r2SCAN+U run on Li₂CoTcO₄ (P-1, No. 2) finished: unit cell volume (16 atoms) = 148.3 Å³
SCAN run on NaAsCO (R3m, No. 160) finished: conventional cell volume (hexagonal axes) = 349.7 Å³, number of atoms in the cell = 12
r2SCAN+rVV10 run on w-BN (P63mc) finished: conventional cell volume = 23.52 Å³, number of atoms in the cell = 4
GGA-PBEsol run on Li₂NbO₂ (C2/m, No. 12) finished: volume of the conventional unit cell (Z = 2) = 88.32 Å³
MACE-MPA-0 (machine-learned potential) run on TiNiSi₄ (R-3m, No. 166) finished: unit cell volume (hexagonal axes, Z = 3) = 266.0 Å³
PET-OMat-S (machine-learned potential) run on W₃Ni (Pm-3m, No. 221) finished: volume of the unit cell = 59.51 Å³, number of atoms in the cell = 4
vdW-DF3-opt2 run on KInS₂ (C2/c, No. 15) finished: volume of the unit cell (Z = 16) = 1780 Å³, volume per atom = 27.81 Å³
r²SCAN run on Y₂MnH₆ (Fm-3m, No. 225) finished: unit cell volume = 332.6 Å³, number of atoms in the cell = 36
GGA-PBE run on Ge₃Sb₄O₁₂ (R3, No. 146) finished: cell volume (hexagonal axes) = 1627 Å³, number of formula units Z = 3
r²SCAN run on FePd₁₅Sn₄ (P4/mmm, No. 123) finished: unit cell volume (Z = 1) = 314.0 Å³
MACE-MPA-0 (machine-learned potential) run on Sc2IrO6 (P42/mnm) finished: volume of the unit cell (Z = 2) = 216.7 Å³
r2SCAN+rVV10 run on Pb₃Sn₃S₃Te₂Se (Cm, No. 8) finished: volume of the conventional unit cell (24 atoms) = 679.2 Å³, volume per atom = 28.30 Å³
r²SCAN run on BaIrGa3 (Imma) finished: unit cell volume = 444.0 Å³, number of atoms in the cell = 20, volume per atom = 22.20 Å³
PET-OMat-S (machine-learned potential) run on C₄H₇BrINTe₂ (Cc, No. 9) finished: unit cell volume = 1178 Å³, number of formula units Z = 4
EAM (force field) run on Ta₈Au (I4/mmm, No. 139) finished: volume of the unit cell = 327.6 Å³, number of formula units Z = 2
r2SCAN+rVV10 run on LaInSe₂ (R-3m, No. 166) finished: cell volume V (hexagonal axes, 12 atoms) = 375.0 Å³
r²SCAN run on LiAcPt2Si2 (P-3m1) finished: unit cell volume (6 atoms) = 112.0 Å³
r²SCAN run on CaPt₄In₂Sn (R-3m, No. 166) (remark: doubtful: it relaxed to a cell whose proportions differ from the given one's by over 8%) finished: conventional cell volume (hexagonal axes) = 467.2 Å³, number of formula units Z = 3, volume per atom = 19.47 Å³
GGA-PBEsol run on AlB₃N₄ (P-43m, No. 215) finished: unit-cell volume = 55.76 Å³, number of atoms in the cell = 8
HSE run on NaLaHf₂O₆ (R3, No. 146) finished: unit-cell volume (hexagonal axes) = 400.2 Å³, number of formula units Z = 3, volume per atom = 13.34 Å³
r2SCAN+rVV10 run on Na₂TiSb₂O₈ (C2/m, No. 12) finished: unit-cell volume (26 atoms) = 337.0 Å³, volume per atom = 12.96 Å³
GGA-PBEsol run on Ga₂AlN₃ (Imm2, No. 44) finished: cell volume V (12 atoms) = 132.7 Å³
HSE06+D3 run on SmSbOSe2 (Pnma) finished: unit cell volume = 441.0 Å³, number of atoms in the cell = 20, volume per atom = 22.05 Å³
GGA-PBEsol run on Na₂Mg₂PSb (P4mm, No. 99) finished: cell volume = 144.3 Å³, number of formula units Z = 1
GGA-PBEsol run on CdPb₃ (Pm-3m, No. 221) finished: cell volume = 112.8 Å³, number of formula units Z = 1, volume per atom = 28.19 Å³
r2SCAN+D4 run on C₁₄H₁₀B₂Cl₄O₄ (P-1, No. 2) finished: volume of the unit cell (34 atoms) = 407.8 Å³, volume per atom = 11.99 Å³
MS1 run on LiYSSe (R3m, No. 160) finished: unit-cell volume (hexagonal axes) = 262.6 Å³, number of formula units Z = 3
r2SCAN+U run on KMn₂F₆ (Fm-3m, No. 225) finished: unit cell volume = 518.4 Å³, number of formula units Z = 4, volume per atom = 14.40 Å³
PET-OMAD-S (machine-learned potential) run on Pt₃Al (I4/mcm, No. 140) finished: unit cell volume (16 atoms) = 232.2 Å³
MACE-MPA-0 (machine-learned potential) run on AlGaS3 (R32) finished: cell volume (hexagonal axes) = 546.7 Å³, number of formula units Z = 6, volume per atom = 18.22 Å³
HSE06+D3 run on YTeCl (Pmmn, No. 59) finished: cell volume V (Z = 2) = 188.3 Å³, volume per atom = 31.39 Å³
GGA-PBEsol run on Zn₂SSe (P-4m2, No. 115) finished: conventional cell volume = 83.10 Å³, number of formula units Z = 1, volume per atom = 20.78 Å³